Computed values

r²SCAN predicts that Ac$_{3}$PaP$_{2}$N$_{8}$ (space group P$\bar{3}$m1) has a conventional cell volume (Z = 1) of 209.4 Å³.
r²SCAN predicts that CuRh$_{2}$O$_{4}$ (space group I4$_{1}$/amd) has a cell volume V (Z = 4) of 304.6 Å³.
HSE gives ordered Mg$_{0.4}$Zn$_{0.6}$S$_{0.8}$Se$_{0.2}$ (space group I$\bar{4}$m2) a volume of the unit cell (20 atoms) of 433.2 Å³.
r²SCAN predicts that LiAlSi$_{2}$ (space group Imm2) has a conventional cell volume of 288.8 Å³, a number of atoms in the cell of 16 and a volume per atom of 18.05 Å³.
r²SCAN gives Sc$_{2}$SbS (space group R$\bar{3}$m) a cell volume (hexagonal axes, 12 atoms) of 255.5 Å³.
r2SCAN+rVV10 predicts that CsKGeSe$_{3}$ (space group C2/m) has a cell volume (Z = 4) of 812.9 Å³.
HSE gives orthorhombic CrB a cell volume (8 atoms) of 64.38 Å³.
HSE predicts that KAgO (space group I4/mmm) has a cell volume V (Z = 8) of 542.2 Å³.
GGA-PBEsol predicts that AlB$_{3}$Sb$_{4}$ (space group R3m) has a unit cell volume (hexagonal axes, 24 atoms) of 488.4 Å³.
r²SCAN gives Mn2IrPd2Cu (space group P4/mmm) a unit cell volume of 166.8 Å³ and a number of formula units Z of 2.
r²SCAN predicts that BaTi6O13 (space group P-1) has a cell volume V (Z = 2) of 460.4 Å³.
GGA-PBE predicts that La$_{2}$FeBiO$_{6}$ (space group R$\bar{3}$) (remark: not the ground state) has a cell volume (hexagonal axes, 30 atoms) of 448.0 Å³ and a volume per atom of 14.93 Å³.